crystal, space group, system, functional, result
TaCoB, "Pmmn, No. 59", -, r²SCAN, mean atoms-in-molecules (AIM) charge on Ta 1.47 e; mean atoms-in-molecules (AIM) charge on Co -0.30 e; mean atoms-in-molecules (AIM) charge on B -1.17 e
Ca2CrRe2O12, P21, "(101) surface, no spin", r²SCAN, surface ionisation energy 7.46 eV